Simulation summary

rock-salt SrTe, iodine on the tellurium site by HSE06 -> (+1/0) donor level above the valence band 2.40 eV, (+1/0) donor level below the conduction band 0.05 eV
ZnNi5Fe4 (space group C2/m, no. 12) by r2SCAN -> mean atomic volume 11.3 Å^3/atom
Li5I4Br (space group P3m1, no. 156) by r2SCAN+rVV10 -> mean Bader charge on lithium atoms 0.89 e, mean Bader charge on iodine atoms -0.89 e, mean Bader charge on bromine atoms -0.91 e
TiTcCoGe (space group F-43m) by r2SCAN -> electron DOS effective mass 4.8 m_e, electron effective density of states (Nc) at 300 K 2.6e+20 per cm³, energy of the next conduction band above the lowest one 0.00 eV, m_h 0.24 m_e, hole DOS mass m_dh 0.56 m_e, N_v at 300 K 1.1e+19 per cm³
AlFeLa2O6 (space group R-3, no. 148) by HSE06 -> theoretical lowest direct bandgap 3.73 eV, volumetric mass density 6.61 g/cc, E_hull (compound itself excluded from the hull) 20 meV atom⁻¹
V4MgO8 (space group Cm, no. 8) by HSE06 -> theoretical lowest direct bandgap 1.64 eV
Cr3Mg3O8 (space group R-3m, no. 166) by r2SCAN+U -> real permittivity ε′ at 633 nm 3.9, ε_2 at 633 nm 0.54
HfCu2P2 (space group P-3m1), (10-12) surface, ending in P over Cu by r2SCAN -> specific surface energy 0.88 J/m^2
Ni3SbSn2 (space group P6/mmm, no. 191) by SevenNet-l3i5 (machine-learned potential) -> Voigt–Reuss–Hill shear modulus 29.63 GPa, modulus of elasticity (Hill average) 81.43 GPa, C11 150.1 GPa, C12 96.69 GPa, C13 77.93 GPa, C33 164.6 GPa
GaLaSrO4 (space group I4mm, no. 107), magnesium on the lanthanum site by r2SCAN with HSE06 band edges (remark: further charges may be stable) -> E_ZPL (electron capture, initial charge 0) 3.20 eV, relaxation energy for electron capture in charge state 0 0.98 eV, mean energy of the phonons coupled to electron capture by a center of charge 0 45 meV, lower limit of the Huang-Rhys parameter for electron capture at q = 0 22.1, classical barrier for electron capture by multiphonon emission at a center of charge 0 1.25 eV, emission maximum assuming radiative electron capture by a center of charge 0 2.22 eV
SnHg2SiAs4 (space group I-4, no. 82), +1% (001) biaxial strain by r2SCAN -> mean atomic volume 26.5 Å^3/atom
W3Nd2O12 (space group C2/c, no. 15) by r2SCAN -> formation energy -2.84 eV/atom [experiment: formation enthalpy = -4580.6 kJ/mol]